DFT results

[r²SCAN+rVV10] tetragonal BeTe2Zn (I-42d, no. 122): ρ = 5.46 g cm⁻³, energy relative to competing phases = 6 meV atom⁻¹, cohesive energy (E_coh) = 3.14 eV/atom
[r2SCAN] trigonal AgF6RhZn (P-31c, no. 163): r.m.s. amplitude of thermal vibration of F along the c-axis at T = 298 K = 0.155 Å, root-mean-square displacement of fluorine perpendicular to the c axis at 298 K = 0.131 Å
[r2SCAN] tetragonal tungsten disilicide: compressive thermal stress along a per unit temperature rise in a fixed cell at room temperature = 4.0 MPa/K, thermal pressure coefficient along the b axis at room temperature = 4.0 MPa/K, thermal pressure coefficient along the c axis at room temperature = 5.2 MPa/K
[r2SCAN] tetragonal AuCaPd2 (P4/mmm, no. 123): formation enthalpy = -0.6 eV/atom
[HSE06] SrZnF5 (C2/c): calculated min. direct gap = 1.42 eV
[HSE06 + spin-orbit coupling] monoclinic Sr2TiO4 (strontium orthotitanate) (P21/c, no. 14), electrons in the conduction band: S (600 K, doping 1e+18 cm⁻³) = -548 uV/K, S (600 K, doping 1e+19 cm⁻³) = -351 uV/K, S (600 K, doping 1e+20 cm⁻³) = -166 uV/K, S (600 K, doping 1e+21 cm⁻³) = -72 uV/K
[r2SCAN] monoclinic La5Ni2 (C2/c, no. 15): ⟨V_Bader⟩(La) = 30.3 Å3, ⟨V_Bader⟩(Ni) = 26.4 Å3
[r²SCAN+rVV10] cubic aluminum phosphide (110)/cubic cadmium telluride (100) stack, coincidence cell 2: W_sep = 0.437 J/m2, shortest nearest-neighbor distance across the interface = 2.54 Å, dipole potential step across the interface = 0.432 eV